Simulation summary

Within HSE06+D3, Al₄BrClI₂Se₄ [#1] is found to have a conventional cell volume of 384.1 Å³ and a number of formula units Z of 1.
Within PBEsol, chalcopyrite CdSiAs2 [I-42d] is found to have a unit-cell volume of 378.5 Å³, a number of atoms in the cell of 16 and a volume per atom of 23.66 Å³.
Pb₃Si₃Sn₂ [#156] was studied in PBEsol, where its cell volume V equals 221.3 Å³, its number of formula units Z equals 1 and its volume per atom equals 27.66 Å³.
Sn₂Ti [#70] was studied in PET-OMat-S (machine-learned potential), where its cell volume (Z = 16) equals 1089 Å³ and its volume per atom equals 22.68 Å³.
Hg₃Mg₈RuS₁₂ [#1] was studied in r2SCAN, where its cell volume equals 561.6 Å³, its number of formula units Z equals 1 and its volume per atom equals 23.40 Å³.
Within LDA, AuTa [#129] is found to have a cell volume V (4 atoms) of 67.64 Å³.
Within r²SCAN+rVV10, CaPt₂SrZn [#44] is found to have a unit cell volume (Z = 2) of 218.1 Å³.
Within PBE+D3(BJ), Bi₂PbSn [#160] is found to have a unit cell volume (hexagonal axes, 12 atoms) of 396.6 Å³ and a volume per atom of 33.05 Å³.